Computed values

AgIr(SO4)2 (C2/m), holes; r2SCAN + SOC; S at carrier concentration 1e+18 cm⁻³ and T = 900 K 796 μV K⁻¹; S at carrier concentration 1e+19 cm⁻³ and T = 900 K 598 μV K⁻¹; S at carrier concentration 1e+20 cm⁻³ and T = 900 K 399 μV K⁻¹; S at carrier concentration 1e+21 cm⁻³ and T = 900 K 195 μV K⁻¹
CdIn$_{4}$As$_{4}$Se (#160), free carriers (electrons); HSE06 + SOC; S at carrier concentration 1e+18 cm⁻³ and T = 900 K -198 μV K⁻¹; S at carrier concentration 1e+19 cm⁻³ and T = 900 K -107 μV K⁻¹
InSbSe (#6), free carriers (electrons); HSE06 + SOC; S at carrier concentration 1e+18 cm⁻³ and T = 900 K -546 μV K⁻¹; S at carrier concentration 1e+19 cm⁻³ and T = 900 K -352 μV K⁻¹; S at carrier concentration 1e+20 cm⁻³ and T = 900 K -191 μV K⁻¹; S at carrier concentration 1e+21 cm⁻³ and T = 900 K -98 μV K⁻¹
monoclinic La$_{2}$Ti$_{2}$O$_{7}$, free carriers (electrons); r2SCAN + SOC; S at carrier concentration 1e+18 cm⁻³ and T = 900 K -729 μV K⁻¹; S at carrier concentration 1e+19 cm⁻³ and T = 900 K -531 μV K⁻¹; S at carrier concentration 1e+20 cm⁻³ and T = 900 K -334 μV K⁻¹; S at carrier concentration 1e+21 cm⁻³ and T = 900 K -145 μV K⁻¹